At the DFT (PBEsol) level, monoclinic LuFCl2 (C2/c) (at 12 GPa) shows a lowest ω_opt(Γ) (< 0 if imaginary) of 97.90 cm^-1, an average ε∞ of 3.946 and a static refractive index n(0) averaged over directions of 1.987.
At the r2SCAN meta-GGA level, tetragonal La2Pd4Al3Ge (P-4m2) shows a distance between the nearest palladium and aluminum atoms of 2.52 Å, a distance between the nearest palladium and germanium atoms of 2.56 Å and a distance between the nearest lanthanum and aluminum atoms of 3.32 Å.